Calculated properties

B2CoLaRu [No. 119]; mBEEF; unit cell volume (Z = 2): 143.7 Å³
Cu3MgO14V4 [No. 1]; r2SCAN+U; cell volume (22 atoms): 294.1 Å³; volume per atom: 13.37 Å³
Cl9KMn2Tl3 [No. 164]; r2SCAN+U+rVV10; unit cell volume (Z = 1): 423.8 Å³
Cs2ZnGe3S8 [P21/c]; DFT-PBE; unit cell volume: 1734 Å³; number of atoms in the cell: 56
Hf2N2S [P63/mmc]; DFT-PBE; conventional cell volume (10 atoms): 144.6 Å³
NaLuTi2O6 [Amm2]; WC; unit cell volume: 228.4 Å³; number of formula units Z: 2
HgBe2ZnS2Se2 [Cmm2]; hybrid DFT (HSE06); unit cell volume: 315.4 Å³; number of formula units Z: 2; volume per atom: 19.71 Å³
GeLi2O6Te [No. 146]; DFT (r2SCAN); cell volume (hexagonal axes, 30 atoms): 311.4 Å³; volume per atom: 10.38 Å³
Ba2IN [No. 166]; r2SCAN+rVV10; cell volume V (hexagonal axes): 375.2 Å³; number of atoms in the cell: 12
AsLa2P4Sc3 [No. 44]; DFT-PBEsol; unit cell volume: 439.5 Å³; number of formula units Z: 2
NaLiV2S4 [P-3m1]; PET-OMAD-S (machine-learned potential); unit cell volume: 119.6 Å³; number of formula units Z: 1
PbF2 [Fm-3m]; BLYP; unit cell volume (12 atoms): 218.0 Å³
Cd2SiO4 [I4/mmm]; DFT-PBE; unit cell volume (14 atoms): 152.1 Å³; volume per atom: 10.86 Å³
HfMgNa2Te4 [No. 10]; HISS; unit cell volume (Z = 1): 231.2 Å³
CuF6Pt [No. 9]; DFT (r2SCAN); unit cell volume (32 atoms): 382.4 Å³
Al5Ni2Ti4 [No. 10]; DFT (r2SCAN); cell volume: 168.5 Å³; number of atoms in the cell: 11; volume per atom: 15.32 Å³
MoN3Zr2 [No. 71]; SevenNet-l3i5 (machine-learned potential); cell volume: 141.1 Å³; number of formula units Z: 2; volume per atom: 11.76 Å³
m-O2Zr; PET-OMat-S (machine-learned potential); unit cell volume: 144.5 Å³; number of formula units Z: 4; volume per atom: 12.04 Å³
O8Sr6V [No. 225]; DFT (r2SCAN); unit cell volume (60 atoms): 1001 Å³
AlBN2 [No. 156]; DFT-PBEsol; cell volume V (Z = 1): 32.87 Å³; volume per atom: 8.218 Å³
NaO4SbTl2 [No. 82]; DFT (r2SCAN) (remark: doubtful: it relaxed to a cell whose proportions differ from the given one's by over 8%); unit-cell volume: 311.6 Å³; number of atoms in the cell: 16
spinel Al2S4Zn; DFT (r2SCAN); volume of the unit cell (Z = 8): 1005 Å³; volume per atom: 17.95 Å³
Li2TaNbS6 [R3]; PET-OMat-S (machine-learned potential); unit cell volume (hexagonal axes, 30 atoms): 591.5 Å³
Li4O7V2 [No. 12]; DFT-PBE; cell volume V (Z = 2): 361.1 Å³
AgCuLa2 [No. 26]; DFT (r2SCAN); unit cell volume (8 atoms): 214.0 Å³
perovskite NaO3Sb; DFT (r2SCAN); unit cell volume: 226.0 Å³; number of formula units Z: 4
C2Ge3La2SiW4 [No. 107]; DFT-PBEsol; conventional cell volume (24 atoms): 395.4 Å³
Sr2BeAs2 [Ibam]; r2SCAN+rVV10; volume of the unit cell (20 atoms): 495.4 Å³; volume per atom: 24.77 Å³
Al2As5Ba2Fe2Li4P [No. 25]; DFT (r2SCAN); unit-cell volume: 322.7 Å³; number of formula units Z: 1
AsOsSe [No. 14]; DFT (r2SCAN); cell volume (Z = 4): 214.1 Å³; volume per atom: 17.84 Å³
Ag2Al5 [No. 166]; DFT (r2SCAN); volume of the unit cell (hexagonal axes, 21 atoms): 342.5 Å³; volume per atom: 16.31 Å³
V12GeAs3 [Fm-3]; DFT (r2SCAN); conventional cell volume (64 atoms): 840.2 Å³